Task: estimate the DFT-PBEsol result for cuprite (red copper oxide).
Answer: wavenumber of the lowest-lying optical phonon at the Brillouin zone centre (negative if imaginary) 64.62 cm⁻¹

Q: What does DFT (r2SCAN) give for RhPd$_{4}$Pt$_{3}$ intermetallic (Pmm2, no. 25)?
A: The maximum ρλ over the transport axes is 10.1 ×10⁻¹⁶ Ω m² and the spin polarization of the current is 16 %.

Task: estimate the DFT (r2SCAN) result for a self-trapped hole in γ-Y2Si2O7 (P21/c).
Answer: energy gain of the trapped state over the delocalized state 0.80 eV, level position above the VBM 2.15 eV, distortion energy E$_{dist}$ 1.35 eV and activation energy for hopping 0.39 eV

Q: What does DFT (r2SCAN) give for scandium indium sulfide (Sc$_{4}$InS$_{2}$) (Cmcm, no. 63)?
A: The intrinsic resistivity at 300 K is 63.0 μΩ·cm.